Mn4Al3GaGe4 in I4mm; PBEsol+DMFT; max. long-lived d moment (PM state) 2.138 μB; largest instantaneous d-shell magnetic moment 2.703 μB
Ti4CrS4 in I4/m; PBEsol+DMFT; max. long-lived d moment (PM state) 0.167 μB; largest instantaneous d-shell magnetic moment 1.713 μB; quasiparticle mass enhancement factor m*/m_b 1.213
Sc2PdAg in Fm-3m; PBEsol+DMFT; max. long-lived d moment (PM state) 0.000 μB; largest instantaneous d-shell magnetic moment 0.741 μB; quasiparticle mass enhancement factor m*/m_b 1.004
Mo2Mn3Si in R-3m, with the lattice vectors of Nb2Mn3Si; PBEsol+DMFT; max. long-lived d moment (PM state) 1.584 μB; largest instantaneous d-shell magnetic moment 2.484 μB
PtZn3, (100) thin film, thickness of about 8 Å, with substitution of the outermost Pt by Co; PBEsol+DMFT; max. long-lived d moment (PM state) 0.775 μB; largest instantaneous d-shell magnetic moment 1.392 μB; quasiparticle mass enhancement factor m*/m_b 2.041
NiSi in P21/c; PBEsol+DMFT; max. long-lived d moment (PM state) 0.038 μB; largest instantaneous d-shell magnetic moment 0.975 μB; quasiparticle mass enhancement factor m*/m_b 1.132
CrBiO3 in Pm-3m; PBEsol+DMFT; max. long-lived d moment (PM state) 2.849 μB; largest instantaneous d-shell magnetic moment 3.003 μB
Sc2PdAu in P4/mmm; PBEsol+DMFT; max. long-lived d moment (PM state) 0.007 μB; largest instantaneous d-shell magnetic moment 0.741 μB; quasiparticle mass enhancement factor m*/m_b 1.003
VFe5Al2 in R-3m; PBEsol+DMFT; max. long-lived d moment (PM state) 2.201 μB; largest instantaneous d-shell magnetic moment 2.527 μB
ScMn2Ga4 in I4/mmm; PBEsol+DMFT; max. long-lived d moment (PM state) 1.998 μB; largest instantaneous d-shell magnetic moment 2.690 μB
LaCuO3 in R-3c; PBEsol+DMFT; max. long-lived d moment (PM state) 0.103 μB; largest instantaneous d-shell magnetic moment 0.941 μB
MnCdSe2 in P-3m1, 3:3 superlattice; PBEsol+DMFT (remark: not the ground state); max. long-lived d moment (PM state) 4.725 μB; largest instantaneous d-shell magnetic moment 4.754 μB
Hf3MoC3N in Amm2; PBEsol+DMFT; max. long-lived d moment (PM state) 0.181 μB; largest instantaneous d-shell magnetic moment 1.744 μB; quasiparticle mass enhancement factor m*/m_b 1.093
paramontroseite VO2, -2% biaxial strain parallel to (001); PBEsol+DMFT; max. long-lived d moment (PM state) 0.678 μB; largest instantaneous d-shell magnetic moment 1.587 μB; quasiparticle mass enhancement factor m*/m_b 2.062
Mn4Fe7RhSi4 in P-43m; PBEsol+DMFT; max. long-lived d moment (PM state) 2.837 μB; largest instantaneous d-shell magnetic moment 3.143 μB
PdNi5 in P-6m2; PBEsol+DMFT; max. long-lived d moment (PM state) 0.468 μB; largest instantaneous d-shell magnetic moment 1.050 μB; quasiparticle mass enhancement factor m*/m_b 2.547